Computed values

SCAN+rVV10 gives Ge3STe5 (P3m1) a conventional cell volume (9 atoms) of 232.6 Å³.

DFT-HSE06 predicts that CaZr2Ir2 (I4/mmm) has a conventional cell volume of 223.2 Å³ and a number of atoms in the cell of 10.

PBE+U gives AgFeMnO4 (Pnma) a conventional cell volume of 331.0 Å³ and a number of formula units Z of 4.

DFT-HSE06 gives CaAgCu4 (I-4m2) a conventional cell volume of 188.8 Å³, a number of formula units Z of 2 and a volume per atom of 15.73 Å³.

DFT-PBE predicts that PbSnO3 (R32) has a conventional cell volume (hexagonal axes, 30 atoms) of 463.5 Å³.

DFT-r2SCAN predicts that Na2Au2Ba2Te3Se (P1) has a conventional cell volume (10 atoms) of 345.2 Å³.

PET-MAD-S 1.6 (machine-learned potential) predicts that SrMg2H6 (P-31m) has a conventional cell volume of 116.7 Å³, a number of atoms in the cell of 9 and a volume per atom of 12.96 Å³.

MACE-MPA-0 (machine-learned potential) predicts that YAuO2 (R-3m) has a conventional cell volume (hexagonal axes, Z = 3) of 205.0 Å³.

PBE+D3(BJ) predicts that WSTe (P-6m2) has a conventional cell volume of 123.2 Å³ and a number of atoms in the cell of 6.

DFT-r2SCAN predicts that Li3NbS3Te (R3m) has a conventional cell volume (hexagonal axes, Z = 3) of 708.8 Å³.

DFT-r2SCAN gives Ga6PAs2Sb3 (P3m1) a conventional cell volume (Z = 1) of 303.9 Å³.

DFT-PBEsol gives BaZnGe (P-6m2) a conventional cell volume (3 atoms) of 79.38 Å³.